monoclinic La₇LuNb₂₄O₇₂ in Cm, no. 8; r2SCAN; total spin moment 0.00 μB/formula unit
hexagonal CrCoIr₆ in P6̄m2, no. 187; r2SCAN; total spin moment 2.41 μB/formula unit
tetragonal LaCu₂Ge₂ in I4/mmm, no. 139; r2SCAN+rVV10; total spin moment 0.00 μB/formula unit
orthorhombic VCrPt₄ in Pmmm, no. 47; PBEsol (remark: another spin order may be lower); total spin moment 0.71 μB/formula unit
tetragonal BaGd₂FeSe₅ in I4/mcm, no. 140; PBE+U (remark: another spin order may be lower); total spin moment 18.0 μB/formula unit
cubic GaBr in Fm3̄m, no. 225; r2SCAN+rVV10; total spin moment 0.00 μB/formula unit
tetragonal PuGa in P4/mmm, no. 123; LDA (remark: not the ground state); total spin moment 4.96 μB/formula unit
orthorhombic Cd₅MnPt₆ in Immm, no. 71; HSE06 (remark: another spin order may be lower); total spin moment 4.76 μB/formula unit
tetragonal Zn₅Se₄S in I4̄, no. 82; r2SCAN; total spin moment 0.00 μB/formula unit
cubic Ni₇Mg in Fm3̄m, no. 225; r2SCAN; total spin moment 4.13 μB/formula unit
orthorhombic Au₂O₃ in Fdd2, no. 43; r2SCAN+rVV10; total spin moment 0.00 μB/formula unit
CsCl-type YSb; r2SCAN+rVV10; total spin moment 0.00 μB/formula unit
Sr3CaV12O32 in C2/m; r2SCAN+U (remark: the magnetic order is undecided); total spin moment 4.00 μB/formula unit
Tb2B2C3 in Cmmm; HSE06 (remark: another spin order may be lower); total spin moment 12.10 μB/formula unit
rhombohedral LiCo₂RhO₆ in R3, no. 146; r2SCAN; total spin moment 2.0 μB/formula unit
orthorhombic La₃AlTe₆ in Cmc2₁, no. 36; r2SCAN+rVV10; total spin moment 0.00 μB/formula unit